SrCaZnAs2 in Cmc2_1, p-type carriers | HSE06+SOC | max. power factor/τ (T = 300 K) 4.1 ×10¹⁰ W/(m K² s) | max. power factor/τ (T = 600 K) 14 ×10¹⁰ W/(m K² s) | max. power factor/τ (T = 900 K) 27 ×10¹⁰ W/(m K² s)
Sr2Au3Ga4Si2 in Cmmm | r2SCAN meta-GGA | stiffness coefficient c11 109 GPa | stiffness coefficient c12 73.9 GPa | stiffness coefficient c13 46.5 GPa | stiffness coefficient c22 134 GPa | stiffness coefficient c23 52.7 GPa | stiffness coefficient c33 110 GPa
InGa2BSb4 in R3m | DFT (PBEsol) | E_form 0.17 eV per atom
Al2AsSb in Cm | DFT (PBEsol) | a 7.732 Å | b-axis length 25.64 Å | cell length c 3.797 Å
Ti4N in Pm-3m | r2SCAN meta-GGA | principal component of the electric field gradient at the nitrogen site 0.00 ×10²¹ V/m²
Sr2HfBiO6 in C2/m | optPBE-vdW (remark: doubtful: it includes the strain energy of another functional's geometry) | E_form -2.80 eV per atom
CaLa2In3Te6 in C2/m | r2SCAN+rVV10 | g(E_F) 0.39 per eV per atom
Li2ThSnSe4 in P2/m | r2SCAN+rVV10 shifted to the HSE06 gap | refractive index at 589 nm nearly normal to the bc plane 3.03 | index of refraction along b at a wavelength of 589 nm 3.35 | refractive index n for 589 nm light polarised at 7° to the c axis 3.51
Sc4Rh3Ir in Im-3m | r2SCAN meta-GGA | modulus of rigidity 65 GPa | modulus of elasticity 172 GPa
SrMn(SeO4)2 in R-3 | r2SCAN+U | principal component of the electric field gradient at the strontium site -0.118 ×10²¹ V/m² | η_Q(Sr) 0.00 | magnitude of C_Q(Sr) 0.868 MHz | highest ν_NQR(Sr) 0.145 MHz | principal component of the electric field gradient at the manganese site -1.05 ×10²¹ V/m² | η_Q(Mn) 0.00
In5Ga2P5As2 in Cm, Ge substituting for Ga (next to 4 P), 1 in 6 | vdW-DF (remark: doubtful: it includes the strain energy of another functional's geometry) | energy of substitution 1.01 eV
Ti2Co2In in Immm | r2SCAN meta-GGA | magnitude of C_Q(Co) 20.0 MHz | highest ν_NQR(Co) 4.13 MHz | principal component of the electric field gradient at the indium site 18.1 ×10²¹ V/m² | η_Q(In) 0.40 | magnitude of C_Q(In) 337 MHz | highest ν_NQR(In) 55.5 MHz
Mg4SnGe in R-3m | r2SCAN+SOC (remark: The undoped crystal's own electrons and holes change the coefficient by 10 μV/K or more up to 10¹⁹ per cm³ at 300 K, up to 10¹⁹ at 600 K and up to 10²⁰ at 900 K, and the second set's often at heavier doping and lower temperature too. Those values, of which some even have their sign reversed, hang on the gap, and on giving electrons and holes the same relaxation time. r2SCAN usually makes a gap too narrow. HSE06 gives these bands a gap of 0.13 eV) | σ/τ (undoped, 300 K) 0.37 ×10¹⁸ per Ω m s | σ/τ (undoped, 600 K) 2.1 ×10¹⁸ per Ω m s | σ/τ (undoped, 900 K) 5.7 ×10¹⁸ per Ω m s
ZnAlNO in Pca2_1 | DD-r2SCANH | computed energy gap 4.65 eV
amorphous 75.8ZrO2-24.2Ta2O5 (mol%) | r2SCAN meta-GGA (remark: a learned potential made the glass) | static dielectric constant 22.282
MnC6O2N6H8 in C2/m | r2SCAN+rVV10 | E_form -0.18 eV per atom
Ti3C2As in P6_3/mmc | r2SCAN with the coupling to phonons | Sommerfeld constant from r2SCAN with any spin-orbit coupling correction included 17.49 mJ/(mol K²)
Ta8AlGaGe2 in P422, biaxially strained by +2.4% in the (001) plane, cell otherwise fixed | r2SCAN+SOC | density of states within about 0.4 eV of the Fermi energy 0.545 states/eV per atom | strain energy per atom 27.92 meV per atom | mean in-plane stress σ_∥ (positive = tensile) 10.56 GPa
Mn2Co2RhPtAl2 in P-4m2 | r2SCAN meta-GGA | μ_Mn 3.46 Bohr magnetons | μ_Rh 0.25 Bohr magnetons | μ_Pt 0.19 Bohr magnetons | μ_Al -0.09 Bohr magnetons
ZnGaAlTe4 in I-4 | r2SCAN+rVV10 and r2SCAN (remark: signs depend on the cell's orientation) | piezoelectric coefficient d14 1.4 pC/N | piezoelectric coefficient d15 0.9 pC/N | piezoelectric coefficient d31 0.7 pC/N | piezoelectric coefficient d36 2.6 pC/N
MgLaPd in P-62m, neutral La-on-Mg antisite (LaMg), pure-element reservoirs, 27-atom supercell | DFT (PBEsol) | E_f 0.66 eV
RbNa3Li12Si4O16 in I4/m | r2SCAN meta-GGA | principal component of the electric field gradient at the rubidium site -1.61 ×10²¹ V/m² | η_Q(Rb) 0.00 | magnitude of C_Q(Rb) 5.20 MHz | highest ν_NQR(Rb) 2.60 MHz | principal component of the electric field gradient at the silicon site 1.19 ×10²¹ V/m² | η_Q(Si) 0.09
zinc sulfide (ZnS) in P6_3mc | r2SCAN meta-GGA | max. longitudinal piezo coefficient e 0.16 C/m² | largest longitudinal piezoelectric modulus d 1.6 pC/N | max. shear d coefficient 2.6 pC/N | hydrostatic charge coefficient d_h (absolute value) 0.1 pC/N | longitudinal g_max 20.7 mV m/N | (k_t²)_max 0.2 %
MoO3(100) deposited on ScPtSb(110) | r2SCAN+rVV10 with HSE06 band edges | valence band offset of MoO3 with respect to ScPtSb -3.10 eV | conduction band offset of MoO3 with respect to ScPtSb -0.67 eV